{"compound": "AuRh7", "space_group": "Fm-3m", "method": "PBEsol", "formation energy from the elements [eV/atom]": 0.11}
{"compound": "NH4ZnBP2O8", "space_group": "P-1", "method": "r2SCAN", "formation energy from the elements [eV/atom]": -1.81}
{"compound": "MoRu3Si4", "space_group": "R3", "method": "LDA", "formation energy from the elements [eV/atom]": -0.59}
{"compound": "wurtz-stannite copper zinc silicon sulfide", "method": "HSE06", "formation energy from the elements [eV/atom]": -0.70}
{"compound": "Y2Au2In", "space_group": "P4/mbm", "method": "r2SCAN", "formation energy from the elements [eV/atom]": -0.91}
{"compound": "Os2Si3 (osmium sesquisilicide)", "space_group": "Pbcn", "method": "PBE", "formation energy from the elements [eV/atom]": -0.43, "observed": "formation enthalpy = -0.429 eV/atom (298 K)"}
{"compound": "TaRh", "space_group": "P4/mmm", "method": "MS2", "remark": "doubtful: it includes the strain energy of another functional's geometry", "formation energy from the elements [eV/atom]": -0.47}
{"compound": "K2NaZnF6", "space_group": "Fm-3m", "method": "r²SCAN+SOC", "formation energy from the elements [eV/atom]": -2.63}
{"compound": "NiPdSn8", "space_group": "C222", "method": "BEEF-vdW", "formation energy from the elements [eV/atom]": -0.14}
{"compound": "orthorhombic Li2NiO2", "method": "r²SCAN+U", "formation energy from the elements [eV/atom]": -1.66}
{"compound": "Hg2Si3O8", "space_group": "P21/c", "method": "r2SCAN", "formation energy from the elements [eV/atom]": -2.16}
{"compound": "Zr4InAsN2", "space_group": "P-6m2", "method": "r2SCAN", "formation energy from the elements [eV/atom]": -1.37}
{"compound": "CsBa2TlI6", "space_group": "R3", "method": "PBEsol", "formation energy from the elements [eV/atom]": -1.66}
{"compound": "VTiSn2C4", "space_group": "P3m1", "method": "optB86b-vdW", "remark": "doubtful: it includes the strain energy of another functional's geometry", "formation energy from the elements [eV/atom]": 0.46}
{"compound": "Ba2DyUO6", "space_group": "I4/m", "method": "r²SCAN+U", "formation energy from the elements [eV/atom]": -3.61}
{"compound": "Cs2AuH5", "space_group": "I4mm", "method": "r2SCAN", "formation energy from the elements [eV/atom]": -0.22}
{"compound": "MgZr2Ga9", "space_group": "P4/mmm", "method": "r2SCAN", "formation energy from the elements [eV/atom]": -0.32}
{"compound": "Ba2Pd2Zn", "space_group": "C2/c", "method": "r2SCAN", "formation energy from the elements [eV/atom]": -0.53}
{"compound": "Nb6Ni16Ge7", "space_group": "Fm-3m", "method": "r2SCAN", "formation energy from the elements [eV/atom]": -0.38}
{"compound": "EuSnSi3O9", "space_group": "P-6c2", "method": "r2SCAN", "formation energy from the elements [eV/atom]": -2.85}
{"compound": "ZnAl2Se4", "space_group": "I-4", "method": "r²SCAN+rVV10", "formation energy from the elements [eV/atom]": -0.98}
{"compound": "RuNb2O7", "space_group": "P21/c", "method": "r²SCAN+rVV10", "formation energy from the elements [eV/atom]": -2.40}
{"compound": "CsAgH3", "space_group": "I4/mmm", "method": "PET-OMat-S (machine-learned potential)", "formation energy from the elements [eV/atom]": -0.01}
{"compound": "Ag3Zn8", "space_group": "C2/m", "method": "r2SCAN", "formation energy from the elements [eV/atom]": -0.01}